First-principles data

| formula | space group | theory | constant-volume heat capacity (Cv, 50 K) [J/(mol K)] | constant-volume heat capacity (Cv, 100 K) [J/(mol K)] | constant-volume heat capacity (Cv, 200 K) [J/(mol K)] | constant-volume heat capacity (Cv, 298 K) [J/(mol K)] | constant-volume heat capacity (Cv, 600 K) [J/(mol K)] | constant-volume heat capacity (Cv, 1000 K) [J/(mol K)] |
|---|---|---|---|---|---|---|---|---|
| Ba2ZnBiP | P21/m | r2SCAN+rVV10 | 65.5 | 97.5 | 115.5 | 120.0 | 123.5 | 124.5 |